DFT results

Q: What does HSE12 give for cesium hexafluoroosmate(V) (CsOsF6) (R-3m)?
A: The conventional cell volume (hexagonal axes) is 473.0 Å³, the number of atoms in the cell is 24 and the volume per atom is 19.71 Å³.

Q: What does r²SCAN give for α-nickel(II) sulfide (P63/mmc)?
A: The conventional cell volume is 56.16 Å³, the number of formula units Z is 2 and the volume per atom is 14.04 Å³.

Task: estimate the SevenNet-l3i5 (machine-learned potential) result for HfZrO4 (I41/a).
Answer: conventional cell volume 276.4 Å³ and number of atoms in the cell 24

Task: estimate the PBEsol result for germanium monosulfide (GeS) (P213).
Answer: conventional cell volume 152.3 Å³ and number of formula units Z 4

Q: What does r²SCAN give for LaHfTaO6 (P-31c)?
A: The conventional cell volume is 257.9 Å³ and the number of atoms in the cell is 18.

Q: What does PET-MAD-S 1.6 (machine-learned potential) give for Cd2Al (Immm)?
A: The conventional cell volume is 119.4 Å³, the number of atoms in the cell is 6 and the volume per atom is 19.90 Å³.

Task: estimate the r2SCAN+rVV10 result for C4H7I2NS2 (Cc).
Answer: conventional cell volume 940.8 Å³ and number of atoms in the cell 64

Task: estimate the r2SCAN+rVV10 result for Mg3Zn4Se7 (R3).
Answer: conventional cell volume (hexagonal axes, Z = 3) 1005 Å³

Task: estimate the r²SCAN result for RuTa2O6 (P42/mnm).
Answer: conventional cell volume (Z = 2) 207.2 Å³

Task: estimate the r²SCAN result for Na2Al2S3Te (C2).
Answer: conventional cell volume 398.9 Å³, number of formula units Z 2 and volume per atom 24.93 Å³

Task: estimate the AM05 result for ordered SrZr0.5Ti0.5O3 (I4/m).
Answer: conventional cell volume 256.9 Å³ and number of atoms in the cell 20

Q: What does r²SCAN give for Ta10AgAu (C2/m)?
A: The conventional cell volume is 427.1 Å³, the number of atoms in the cell is 24 and the volume per atom is 17.80 Å³.